{"formula": "orthorhombic intermetallic NdZn2", "sg": "Imma", "xc": "DFT (PBEsol)", "cell volume V (12 atoms) [Å³]": 243.5}
{"formula": "tetragonal intermetallic MnNi3Al4", "sg": "P4/mmm", "xc": "DFT (r2SCAN)", "volume of the unit cell [Å³]": 97.92, "number of atoms in the cell": 8}
{"formula": "cubic In2ZnS4", "xc": "DFT (PBEsol)", "volume of the unit cell (Z = 8) [Å³]": 1185, "volume per atom [Å³]": 21.16}
{"formula": "orthorhombic Mg2AsN3", "sg": "Cmc21", "xc": "PET-OMAD-S (machine-learned potential)", "conventional cell volume (24 atoms) [Å³]": 292.5}
{"formula": "monoclinic cesium sodium copper phosphide (CsNaCuP)", "sg": "P21/m", "xc": "WC", "volume of the unit cell [Å³]": 217.5, "number of atoms in the cell": 8}
{"formula": "tetragonal intermetallic TiIr2Pd", "sg": "P4/mmm", "xc": "DFT (r2SCAN)", "unit-cell volume [Å³]": 57.44, "number of atoms in the cell": 4}
{"formula": "InGa3Sb2As2", "sg": "R3m", "xc": "mBEEF", "cell volume (hexagonal axes) [Å³]": 656.6, "number of atoms in the cell": 24}
{"formula": "monoclinic barium tin fluoride (BaSnF6)", "sg": "P2/m", "xc": "PET-MAD-S 1.6 (machine-learned potential)", "unit cell volume (Z = 1) [Å³]": 129.8}
{"formula": "Cr4AlGeC2", "sg": "P-6m2", "xc": "PET-OMat-S (machine-learned potential)", "unit cell volume (Z = 1) [Å³]": 89.38, "volume per atom [Å³]": 11.17}
{"formula": "PbCu16Be7Ge7SiTe32", "sg": "P1", "xc": "HSEsol", "unit cell volume (64 atoms) [Å³]": 1622}
{"formula": "tetragonal vanadium molybdenum tantalum oxide (VMoTaO6)", "sg": "P42nm", "xc": "DFT (PBEsol)", "remark": "not the ground state", "conventional cell volume [Å³]": 197.1, "number of atoms in the cell": 18}
{"formula": "4H-NbSe2", "sg": "P-6m2", "xc": "r²SCAN+rVV10", "unit cell volume [Å³]": 268.8, "number of formula units Z": 4}
{"formula": "MgHg3O4", "sg": "Cmmm", "xc": "hybrid DFT (HSE06)", "volume of the unit cell [Å³]": 212.9, "number of formula units Z": 2, "volume per atom [Å³]": 13.30}
{"formula": "tetragonal magnesium oxide (MgO)", "sg": "P4/mmm", "xc": "rev-vdW-DF2", "cell volume [Å³]": 32.11, "number of formula units Z": 1}
{"formula": "hexagonal iron gallium silicide (Fe3GaSi2)", "sg": "P6/mmm", "xc": "DFT (r2SCAN)", "unit cell volume (6 atoms) [Å³]": 80.93}
{"formula": "monoclinic titanium tungsten nickel silicide (TiWNi2Si2)", "sg": "P21/m", "xc": "DFT (PBEsol)", "unit cell volume (12 atoms) [Å³]": 151.3}
{"formula": "TaMnIrAl", "sg": "F-43m", "xc": "r²SCAN50", "unit cell volume (16 atoms) [Å³]": 221.0}
{"formula": "orthorhombic intermetallic Mn2CrCo", "sg": "Pmm2", "xc": "PET-OMat-S (machine-learned potential)", "volume of the unit cell [Å³]": 43.03, "number of formula units Z": 1, "volume per atom [Å³]": 10.76}
{"formula": "orthorhombic Ga2NAs", "sg": "Pmn21", "xc": "MACE-MPA-0 (machine-learned potential)", "volume of the conventional unit cell [Å³]": 136.9, "number of formula units Z": 2, "volume per atom [Å³]": 17.12}
{"formula": "rhombohedral indium gallium oxide (InGaO2)", "sg": "R-3m", "xc": "MACE-MPA-0+D3(BJ) (machine-learned potential)", "unit-cell volume (hexagonal axes) [Å³]": 157.1, "number of formula units Z": 3}
{"formula": "RbNaMg3O4", "sg": "Cm", "xc": "DFT (r2SCAN)", "volume of the unit cell (Z = 2) [Å³]": 248.8}
{"formula": "orthorhombic intermetallic Nb2WMo2", "sg": "Fmm2", "xc": "MACE-MPA-0 (machine-learned potential)", "volume of the unit cell (Z = 4) [Å³]": 334.4}
{"formula": "orthorhombic barium iridium oxide (Ba3IrO5)", "sg": "Immm", "xc": "DFT (r2SCAN)", "conventional cell volume (Z = 2) [Å³]": 300.1, "volume per atom [Å³]": 16.67}
{"formula": "rhombohedral titanium niobium carbide (TiNbC2)", "sg": "R-3m", "xc": "DFT (r2SCAN)", "volume of the unit cell (hexagonal axes) [Å³]": 257.6, "number of atoms in the cell": 24}
{"formula": "LaZn3As3", "sg": "P63/mmc", "xc": "DFT (r2SCAN)", "unit-cell volume (14 atoms) [Å³]": 315.0}
{"formula": "InGa5As3Sb3", "sg": "Cm", "xc": "DFT (PBEsol)", "unit cell volume [Å³]": 634.5, "number of formula units Z": 2}
{"formula": "Ti8Ir4PtAu3Zn2", "sg": "Amm2", "xc": "DFT (r2SCAN)", "unit cell volume (Z = 2) [Å³]": 562.0}
{"formula": "AlH3", "sg": "R-3c", "xc": "rev-vdW-DF2", "volume of the conventional unit cell (hexagonal axes, 24 atoms) [Å³]": 200.6, "volume per atom [Å³]": 8.360}
{"formula": "MgCu3ZnSi", "sg": "R3m", "xc": "DFT (r2SCAN)", "volume of the conventional unit cell (hexagonal axes, 18 atoms) [Å³]": 239.8}
{"formula": "cubic intermetallic ScMoZn4", "sg": "F-43m", "xc": "DFT (r2SCAN)", "unit-cell volume [Å³]": 364.8, "number of atoms in the cell": 24}
{"formula": "monoclinic Al2Cu2Se3Te", "sg": "C2", "xc": "DFT (PBE)", "unit-cell volume [Å³]": 378.6, "number of formula units Z": 2}
{"formula": "YCuPb", "sg": "P63mc", "xc": "DFT (PBEsol)", "volume of the conventional unit cell (Z = 2) [Å³]": 130.3, "volume per atom [Å³]": 21.71}